Simulation summary

formula, space group, functional, vibrational free energy (50 K) [meV/atom], vibrational free energy (100 K) [meV/atom], vibrational free energy (200 K) [meV/atom], vibrational free energy (298 K) [meV/atom], vibrational free energy (600 K) [meV/atom], vibrational free energy (1000 K) [meV/atom]
ScGaO3, C2/c, DFT-r2SCAN, 71, 70, 63, 49, -29, -188
tetragonal Ta2Ir2InSb, "I-42d, #122", DFT-r2SCAN, 28, 24, 4, -27, -165, -409
C14 ScRu2, -, DFT-r2SCAN, 30, 27, 8, -21, -155, -391
monoclinic C4H8CuF2N2O2, "P2_1/c, #14", r²SCAN+rVV10, 194, 193, 186, 175, 119, 7